scandium titanium oxide (Sc4TiO4) (space group I4/m) by PBEsol => lowest q = 0 optical phonon frequency ν_opt (minus sign if imaginary) 179.8 1/cm, ρab (phonon-limited, 300 K) 48.46 uOhm cm, c-axis electron-phonon resistivity at 300 K 109.4 uOhm cm, electron-phonon coupling constant λ 0.619, electron mean free path (EMFP) at 300 K 2.548 nm
Y-Ru-Ni-Zn compound Y2RuNiZn (space group Imm2), ε_biax = -1% in the (001) plane by MACE-MPA-0 (machine-learned potential) => lowest q = 0 optical phonon frequency ν_opt (minus sign if imaginary) 92.07 1/cm
Fe-Pt-Ni compound FePtNi2 (space group P4/mmm) by PBEsol => lowest q = 0 optical phonon frequency ν_opt (minus sign if imaginary) 140.8 1/cm
SrPtCuZn (space group R3m) by r2SCAN => lowest q = 0 optical phonon frequency ν_opt (minus sign if imaginary) 68.58 1/cm
titanium tantalum aluminum carbide (Ti3Ta3Al2C4) (space group P3m1) by PET-MAD-S 1.6 (machine-learned potential) => lowest q = 0 optical phonon frequency ν_opt (minus sign if imaginary) 55.88 1/cm
Y4In3GaSe2 (space group Pm) by PBEsol => lowest q = 0 optical phonon frequency ν_opt (minus sign if imaginary) 50.06 1/cm
Zr2PdSb3 (space group P-4m2), -1.5% biaxial strain in the (001) plane by r2SCAN => lowest q = 0 optical phonon frequency ν_opt (minus sign if imaginary) 65.19 1/cm
monoclinic Cu2SiS3 (space group Cc), +2.4% uniaxial strain along [001] by r2SCAN => lowest q = 0 optical phonon frequency ν_opt (minus sign if imaginary) 72.27 1/cm, orientationally averaged electronic relative permittivity εr,∞ 8.080, orientationally averaged refractive index in the long-wavelength limit 2.843
Ni-In-Sn compound Ni2InSn (space group Cmcm) by PBEsol => lowest q = 0 optical phonon frequency ν_opt (minus sign if imaginary) 39.50 1/cm
calcium bismuth oxide (CaBi2O6) (space group P-31m) by PET-OMat-S (machine-learned potential) => lowest q = 0 optical phonon frequency ν_opt (minus sign if imaginary) 76.26 1/cm, lattice thermal conductivity at 300 K, averaged over x, y and z 4.888 W/m-K, basal-plane (⊥ c) lattice thermal conductivity at T = 300 K 5.959 W/m-K, c-axis lattice thermal conductivity at 300 K 2.747 W/m-K, average κL at 300 K (isotopically pure) 4.906 W/m-K
Hg4ZnS3Se2 (space group R3m), on the lattice of Cd4ZnS3Se2 by PET-OMAD-S (machine-learned potential) => lowest q = 0 optical phonon frequency ν_opt (minus sign if imaginary) 14.18 1/cm
calcium mercury iodide (CaHgI2) (space group R-3m), (11-20) biaxial strain, ε∥ = +4.5%, ε⊥ = 0 by PBEsol => lowest q = 0 optical phonon frequency ν_opt (minus sign if imaginary) 10.07 1/cm, orientationally averaged electronic relative permittivity εr,∞ 3.743, orientationally averaged refractive index in the long-wavelength limit 1.935
CoCs2FS2 (space group P-3m1), +2.25% axial strain in the [0001] direction by PBEsol => lowest q = 0 optical phonon frequency ν_opt (minus sign if imaginary) 46.27 1/cm
Hf5Au (space group P4/mmm) by r2SCAN => lowest q = 0 optical phonon frequency ν_opt (minus sign if imaginary) 56.18 1/cm
wurtzite BeTe by r2SCAN => lowest q = 0 optical phonon frequency ν_opt (minus sign if imaginary) 69.94 1/cm, lattice thermal conductivity at 300 K, averaged over x, y and z 61.87 W/m-K, basal-plane (⊥ c) lattice thermal conductivity at T = 300 K 62.38 W/m-K, c-axis lattice thermal conductivity at 300 K 60.84 W/m-K, average κL at 300 K (isotopically pure) 122.6 W/m-K
cubic BaMoO3, -1% axial strain in the [111] direction by PBEsol => lowest q = 0 optical phonon frequency ν_opt (minus sign if imaginary) 137.3 1/cm
Pd-Cu compound PdCu2 (space group C2/m) by PBEsol => lowest q = 0 optical phonon frequency ν_opt (minus sign if imaginary) 110.6 1/cm
Ta-Ru compound Ta5Ru (space group C2/m), +3% axial strain in the [010] direction by r2SCAN => lowest q = 0 optical phonon frequency ν_opt (minus sign if imaginary) 118.2 1/cm
ordered Sn0.1Si0.9 (space group I-4) by GFN1-xTB (tight binding) => lowest q = 0 optical phonon frequency ν_opt (minus sign if imaginary) 98.96 1/cm
cadmium mercury oxide (Cd2HgO3) (space group Imm2) by MACE-MPA-0 (machine-learned potential) => lowest q = 0 optical phonon frequency ν_opt (minus sign if imaginary) 33.85 1/cm
K3ScCl6 (space group R-3), +0.8% uniaxial strain along [0001] by HSE12 => lowest q = 0 optical phonon frequency ν_opt (minus sign if imaginary) 54.18 1/cm
copper mercury titanium selenide (Cu2HgTiSe4) (space group I-42m) by LDA => lowest q = 0 optical phonon frequency ν_opt (minus sign if imaginary) 36.58 1/cm
S6SeZn7 (space group R3m) by PBEsol => lowest q = 0 optical phonon frequency ν_opt (minus sign if imaginary) 34.71 1/cm, orientationally averaged electronic relative permittivity εr,∞ 6.283, lattice thermal conductivity at 300 K, averaged over x, y and z 19.96 W/m-K, basal-plane (⊥ c) lattice thermal conductivity at T = 300 K 20.98 W/m-K, average κL at 300 K (isotopically pure) 21.23 W/m-K, orientationally averaged refractive index in the long-wavelength limit 2.507
Al4AsNP2 (space group Cm), at the lattice parameters of Ga4NP2As by MACE-MPA-0 (machine-learned potential) => lowest q = 0 optical phonon frequency ν_opt (minus sign if imaginary) 93.48 1/cm